Q: What does r²SCAN give for P1 Pt1 Y1 in P$\bar{6}$m2, hexagonal (element: Pt)?
A: The mean screening shift of the Pt 4f7/2 core level is 0.84 eV.